Calculated properties

r²SCAN+rVV10 gives the (001) surface of PdSeO3 (space group P21/m) (ending in Se over 2 O) a cleavage energy per unit area of 27.2 meV/Å² and an average surface stress (fxx + fyy)/2 (positive in tension) of 0.0 N/m.
DFT (PBEsol) gives cubic double perovskite barium zinc tungstate a softest optical mode frequency at q = 0 (negative if unstable) of 105.5 1/cm, an ε∞ (isotropic average) of 5.010, a direction-averaged n(0) of 2.238 and a birefringence (ne − no) of 0.000.